Sc8P3NS4 (R-3m); r²SCAN; E above hull: 70 meV atom⁻¹; cohesion energy: 5.63 eV/atom; DOS at E_F: 0.35 per eV per atom; bare electronic specific heat coefficient γ: 13.3 mJ/(mol K²); density: 3.56 g cm⁻³
tetragonal SnGaPt6 (I-42m, tetragonal); r²SCAN; E above hull: 14 meV atom⁻¹; cohesion energy: 5.45 eV/atom; DOS at E_F: 0.50 per eV per atom; bare electronic specific heat coefficient γ: 9.52 mJ/(mol K²); density: 18.03 g cm⁻³; heat of formation with spin-orbit effects included: -0.390 eV/atom
tetragonal WTi2Ge2 (P4/mbm, tetragonal); r²SCAN; E above hull: 30 meV atom⁻¹; cohesion energy: 5.53 eV/atom; DOS at E_F: 0.31 per eV per atom; bare electronic specific heat coefficient γ: 3.65 mJ/(mol K²); density: 9.12 g cm⁻³; heat of formation with spin-orbit effects included: -0.506 eV/atom
tetragonal PtIrRuNi (P4mm, tetragonal); r²SCAN; E above hull: 54 meV atom⁻¹; cohesion energy: 5.98 eV/atom; DOS at E_F: 0.90 per eV per atom; bare electronic specific heat coefficient γ: 8.48 mJ/(mol K²); density: 16.89 g cm⁻³; heat of formation with spin-orbit effects included: -0.041 eV/atom
tetragonal In4CuSc5 (P4/mmm, tetragonal); r²SCAN; E above hull: 17 meV atom⁻¹; cohesion energy: 3.86 eV/atom; DOS at E_F: 0.58 per eV per atom; bare electronic specific heat coefficient γ: 13.6 mJ/(mol K²); density: 5.83 g cm⁻³
tetragonal Au3Pd4Ti (I4/mmm, tetragonal); r²SCAN; E above hull: 15 meV atom⁻¹; cohesion energy: 4.29 eV/atom; DOS at E_F: 0.52 per eV per atom; bare electronic specific heat coefficient γ: 9.84 mJ/(mol K²); density: 13.95 g cm⁻³; heat of formation with spin-orbit effects included: -0.380 eV/atom
rhombohedral Al2Ni7Ba3 (R-3m, rhombohedral); r²SCAN; E above hull: 221 meV atom⁻¹; cohesion energy: 3.89 eV/atom; DOS at E_F: 0.57 per eV per atom; bare electronic specific heat coefficient γ: 16.2 mJ/(mol K²); density: 6.47 g cm⁻³
Y4Pt (I-42d); r²SCAN; E above hull: 82 meV atom⁻¹; cohesion energy: 4.96 eV/atom; DOS at E_F: 1.04 per eV per atom; bare electronic specific heat coefficient γ: 12.25 mJ/(mol K²); density: 5.97 g cm⁻³; heat of formation with spin-orbit effects included: -0.522 eV/atom
amorphous Al22.3Mg12.7Y8.8O50N6.2; r²SCAN+rVV10 (remark: a learned potential made the glass); vibrational contribution to the entropy at room temperature: 1.89 k_B per atom; zero-point energy: 80.2 meV atom⁻¹
tetragonal Pd3Rh (I4/mmm, tetragonal), (100) facet, 5.8 Å film; PBEsol+DMFT; electronic specific heat coefficient C_el/T: 32.308 mJ/(mol K²)
RuCo2NiRh2Al6 (Pmm2); PBEsol+DMFT; electronic specific heat coefficient C_el/T: 10.40 mJ/(mol K²)
L12 CuNi3; r²SCAN; E above hull: 54 meV atom⁻¹; cohesion energy: 4.41 eV/atom; DOS at E_F: 0.83 per eV per atom; bare electronic specific heat coefficient γ: 7.84 mJ/(mol K²); density: 9.30 g cm⁻³
tetragonal Ga3Pt4TaCa2 (P-4m2, tetragonal); r²SCAN; E above hull: 57 meV atom⁻¹; cohesion energy: 5.19 eV/atom; DOS at E_F: 0.49 per eV per atom; bare electronic specific heat coefficient γ: 11.7 mJ/(mol K²); density: 11 g cm⁻³; heat of formation with spin-orbit effects included: -0.844 eV/atom
Zr6Zn5In (Immm); r²SCAN; E above hull: 41 meV atom⁻¹; cohesion energy: 3.96 eV/atom; DOS at E_F: 0.51 per eV per atom; bare electronic specific heat coefficient γ: 14.5 mJ/(mol K²); density: 7.19 g cm⁻³
rhombohedral GaNiIrBa (R3m, rhombohedral); PBEsol+DMFT; electronic specific heat coefficient C_el/T: 9.936 mJ/(mol K²)
amorphous Zn55Ga28Zr17 oxide; r²SCAN+rVV10 (remark: a learned potential made the glass); vibrational contribution to the entropy at room temperature: 2.60 k_B per atom; zero-point energy: 63.5 meV atom⁻¹
monoclinic RhCu2Se4 (P2/m, monoclinic); r²SCAN; E above hull: 27 meV atom⁻¹; cohesion energy: 3.65 eV/atom; DOS at E_F: 0.48 per eV per atom; bare electronic specific heat coefficient γ: 7.98 mJ/(mol K²); density: 6.77 g cm⁻³
tetragonal In4Ba9N (I4/m, tetragonal); r²SCAN; E above hull: 18 meV atom⁻¹; cohesion energy: 2.82 eV/atom; DOS at E_F: 0.77 per eV per atom; bare electronic specific heat coefficient γ: 25.5 mJ/(mol K²); density: 4.79 g cm⁻³
rhombohedral Mo6BaTe8 (R-3, rhombohedral); r²SCAN+rVV10; E above hull: 31 meV atom⁻¹; cohesion energy: 4.39 eV/atom; DOS at E_F: 0.42 per eV per atom; bare electronic specific heat coefficient γ: 14.7 mJ/(mol K²); density: 7.31 g cm⁻³; heat of formation with spin-orbit effects included: -0.502 eV/atom
hexagonal Al2RhTi6 (P-62m, hexagonal); r²SCAN; E above hull: 67 meV atom⁻¹; cohesion energy: 4.92 eV/atom; DOS at E_F: 0.90 per eV per atom; bare electronic specific heat coefficient γ: 18.99 mJ/(mol K²); density: 4.92 g cm⁻³
MnB (Cmcm); PBEsol+DMFT; electronic specific heat coefficient C_el/T: 24.30 mJ/(mol K²) [measured: MnB (Pnma): Sommerfeld coefficient = 5.48 mJ/(mol K²)]
hexagonal Au3Pd2Y3 (P-62m, hexagonal); r²SCAN; E above hull: 14 meV atom⁻¹; cohesion energy: 4.77 eV/atom; DOS at E_F: 0.62 per eV per atom; bare electronic specific heat coefficient γ: 11.68 mJ/(mol K²); density: 10.46 g cm⁻³; heat of formation with spin-orbit effects included: -0.926 eV/atom
orthorhombic V5B6 (Cmmm, orthorhombic); r²SCAN, quasi-harmonic to first order, at constant pressure, with the electrons' part, if any; r2SCAN isobaric heat capacity at room temperature: 180 J/(mol K)
tetragonal Ir2CeP2 (P4/nmm, tetragonal); r²SCAN; E above hull: 11 meV atom⁻¹; cohesion energy: 6.14 eV/atom; DOS at E_F: 0.52 per eV per atom; bare electronic specific heat coefficient γ: 6.10 mJ/(mol K²); density: 11.78 g cm⁻³; heat of formation with spin-orbit effects included: -1.134 eV/atom
tetragonal AlPd5Sc4 (P4/mmm, tetragonal); r²SCAN; E above hull: 37 meV atom⁻¹; cohesion energy: 4.91 eV/atom; DOS at E_F: 0.55 per eV per atom; bare electronic specific heat coefficient γ: 13.0 mJ/(mol K²); density: 7.15 g cm⁻³
CsCoS2 (Immm), -1.5% biaxial strain in the (100) plane; PBEsol+DMFT; electronic specific heat coefficient C_el/T: 19.404 mJ/(mol K²)
HoPdZn (P-62m); r²SCAN; vibrational contribution to the entropy at 50 K: 19.5 J/(mol K); vibrational contribution to the entropy at 100 K: 54.0 J/(mol K); vibrational contribution to the entropy at 200 K: 99.9 J/(mol K); vibrational contribution to the entropy at 298 K: 128.7 J/(mol K); vibrational contribution to the entropy at 600 K: 180.3 J/(mol K); vibrational contribution to the entropy at 1000 K: 218.4 J/(mol K)
monoclinic RuMnSi2 (P2_1, monoclinic), on the lattice of MnFeSi2; PBEsol+DMFT; electronic specific heat coefficient C_el/T: 11.708 mJ/(mol K²)
orthorhombic Fe3V5 (Cmmm, orthorhombic); PBEsol+DMFT (remark: doubtful: the result may owe much to the strain of another method's geometry); electronic specific heat coefficient C_el/T: 31.328 mJ/(mol K²)
orthorhombic YGe3 (Cmcm, orthorhombic); r²SCAN; E above hull: 43 meV atom⁻¹; cohesion energy: 4.41 eV/atom; DOS at E_F: 0.30 per eV per atom; bare electronic specific heat coefficient γ: 2.80 mJ/(mol K²); density: 6.16 g cm⁻³
orthorhombic Ga5Pd3Y2 (Ibam, orthorhombic); r²SCAN; E above hull: 0.0 meV atom⁻¹; cohesion energy: 4.29 eV/atom; DOS at E_F: 0.45 per eV per atom; bare electronic specific heat coefficient γ: 10.6 mJ/(mol K²); density: 7.71 g cm⁻³
rhombohedral Cu2Ca2BaGe2 (R-3m, rhombohedral); r²SCAN; E above hull: 60 meV atom⁻¹; cohesion energy: 3.58 eV/atom; DOS at E_F: 0.23 per eV per atom; bare electronic specific heat coefficient γ: 3.78 mJ/(mol K²); density: 4.72 g cm⁻³